Calculated properties

Formula & Space group & Theory & Result \\
\hline
ordered Ba0.5Ca0.5AuZn & #164 & DFT (r2SCAN) & reflection dip wavelength λ_dip 690 nm; reflectance R(λ_dip) 56 % \\
Sc-Cr-Rh compound ScCrRh6 & #123 & DFT (r2SCAN) & compression modulus 218 GPa \\